Formula, Symmetry, Theory, Remark, Result, measured
trigonal CsBiCdBr6, "P312, No. 149", r²SCAN+rVV10, -, E_above_hull 46 meV atom⁻¹; cohesive energy 2.67 eV/atom; density 4.28 g cm⁻³; formation energy with SOC -1.120 eV/atom, -
orthorhombic Cs2NiCrS4, "Fddd, No. 70", r²SCAN+rVV10, -, E_above_hull 40 meV atom⁻¹; cohesive energy 3.86 eV/atom; density 3.85 g cm⁻³, -
CsRbSn2Sb2, P3m1, r²SCAN+rVV10, -, E_above_hull 0.0 meV atom⁻¹; cohesive energy 2.80 eV/atom; density 4.91 g cm⁻³; formation energy with SOC -0.441 eV/atom, -
triclinic FeB12H12, "P-1, No. 2", r²SCAN+rVV10, -, E_above_hull 0.0 meV atom⁻¹; cohesive energy 4.49 eV/atom; density 1.45 g cm⁻³, -
Rb3Lu(AsO4)2, P-3m1, DFT-r2SCAN, -, E_above_hull 7 meV atom⁻¹; cohesive energy 4.70 eV/atom; density 4.96 g cm⁻³, -
monoclinic Rb2PbNpBr8, "P2/m, No. 10", r²SCAN+U, -, E_above_hull 78 meV atom⁻¹; density 4.18 g cm⁻³, -
NaCaY(SO4)3, R3c, DFT-r2SCAN, -, E_above_hull 36 meV atom⁻¹; cohesive energy 5.05 eV/atom; density 2.63 g cm⁻³, -
triclinic UPCl10, "P-1, No. 2", r²SCAN+rVV10, -, E_above_hull 0.0 meV atom⁻¹; cohesive energy 3.36 eV/atom; density 3.13 g cm⁻³; formation energy with SOC -1.485 eV/atom, -
tetragonal yttrium oxybromide, "P4/nmm, No. 129", r²SCAN+rVV10, -, E_above_hull 0.0 meV atom⁻¹; cohesive energy 6.16 eV/atom; density 5.08 g cm⁻³, -
Sr2PdTeO6, C2/m, DFT-r2SCAN, -, E_above_hull 14 meV atom⁻¹; cohesive energy 4.67 eV/atom; density 6.07 g cm⁻³; formation energy with SOC -1.966 eV/atom, -
cubic Tl4Mn3InF12, "Im-3m, No. 229", r²SCAN+U, -, E_above_hull 61 meV atom⁻¹; density 6.90 g cm⁻³; formation energy with SOC -2.417 eV/atom, -
tetragonal MgGa2GeN4, "I-42m, No. 121", DFT-r2SCAN, -, E_above_hull 24 meV atom⁻¹; cohesive energy 4.47 eV/atom; density 5.27 g cm⁻³, -
monoclinic silver molybdate, "Cm, No. 8", DFT-r2SCAN, -, E_above_hull 52 meV atom⁻¹; cohesive energy 4.51 eV/atom; density 6.25 g cm⁻³, Ag2MoO4 (Fd-3m): density = 6.18 g/cm³
orthorhombic Cs3YBi2, "Ibam, No. 72", r²SCAN+rVV10, -, E_above_hull 10 meV atom⁻¹; cohesive energy 2.69 eV/atom; density 4.89 g cm⁻³; formation energy with SOC -0.716 eV/atom, -
monoclinic AgCu2F8, "P21/c, No. 14", DFT-r2SCAN, -, E_above_hull 107 meV atom⁻¹; cohesive energy 3.08 eV/atom; density 4.70 g cm⁻³, -
Sr3BiP, Pnma, r²SCAN+rVV10, -, E_above_hull 0.0 meV atom⁻¹; cohesive energy 3.61 eV/atom; density 4.53 g cm⁻³; formation energy with SOC -1.211 eV/atom, -
triclinic BaCa2Ge3O9, "P-1, No. 2", DFT-r2SCAN, -, E_above_hull 0.0 meV atom⁻¹; cohesive energy 5.43 eV/atom; density 4.48 g cm⁻³, -
tetragonal Ba2Cu3AmO6, "P4/mmm, No. 123", r²SCAN+U, -, E_above_hull 35 meV atom⁻¹; density 7.43 g cm⁻³; formation energy with SOC -2.091 eV/atom, -
monoclinic SbBO3, "C2/c, No. 15", r²SCAN+rVV10, -, E_above_hull 89 meV atom⁻¹; cohesive energy 5.47 eV/atom; density 4.40 g cm⁻³; formation energy with SOC -1.934 eV/atom, -
rhombohedral Ba2BiGaO6, "R-3m, No. 166", DFT-r2SCAN, -, E_above_hull 43 meV atom⁻¹; cohesive energy 4.75 eV/atom; density 7.34 g cm⁻³; formation energy with SOC -2.081 eV/atom, -
rhombohedral BaRu(BO3)2, "R-3, No. 148", DFT-r2SCAN, -, E_above_hull 71 meV atom⁻¹; cohesive energy 6.09 eV/atom; density 4.77 g cm⁻³, -
orthorhombic C8H12B2N4O5, "P21212, No. 18", r²SCAN+rVV10, -, E_above_hull 228 meV atom⁻¹; cohesive energy 4.94 eV/atom; density 1.61 g cm⁻³, -
SrCo3(CO3)4, R3, r²SCAN+U, -, E_above_hull 34 meV atom⁻¹; density 3.94 g cm⁻³, -
tetragonal Ba3Pu2O7, "I4/mmm, No. 139", DFT-r2SCAN, -, E_above_hull 29 meV atom⁻¹; cohesive energy 5.93 eV/atom; density 7.83 g cm⁻³; formation energy with SOC -3.242 eV/atom, -
Ba3Al2N4, Pnna, DFT-r2SCAN, -, E_above_hull 0.0 meV atom⁻¹; cohesive energy 4.73 eV/atom; density 5.44 g cm⁻³, "density = 5.457 g/cm³ (orthorhombic, single crystal, calculated from lattice parameters)"
monoclinic BaSrCrAmO6, "C2/c, No. 15", r²SCAN+U, -, E_above_hull 45 meV atom⁻¹; density 7.46 g cm⁻³; formation energy with SOC -2.940 eV/atom, -
rhombohedral Li8NpO6, "R-3, No. 148", DFT-r2SCAN, -, E_above_hull 10 meV atom⁻¹; cohesive energy 4.58 eV/atom; density 4.46 g cm⁻³; formation energy with SOC -2.314 eV/atom, -
triclinic Ca4ZrTi3Si4O20, "P-1, No. 2", DFT-r2SCAN, -, E_above_hull 6 meV atom⁻¹; cohesive energy 6.59 eV/atom; density 3.64 g cm⁻³, -
triclinic C11H16Cl2N2O2Zn, "P-1, No. 2", r²SCAN+rVV10, -, E_above_hull 166 meV atom⁻¹; cohesive energy 4.50 eV/atom; density 1.78 g cm⁻³, -
orthorhombic UO2At, "Cmcm, No. 63", r²SCAN+rVV10, -, E_above_hull 55 meV atom⁻¹; density 8.42 g cm⁻³; formation energy with SOC -2.743 eV/atom, -
Rb3DySc2Se6, C2/m, r²SCAN+rVV10, 4f levels left out, E_above_hull 6 meV atom⁻¹; density 4.84 g cm⁻³, -
monoclinic C3H6KNO5, "P21/c, No. 14", r²SCAN+rVV10, -, E_above_hull 193 meV atom⁻¹; cohesive energy 4.45 eV/atom; density 1.88 g cm⁻³, -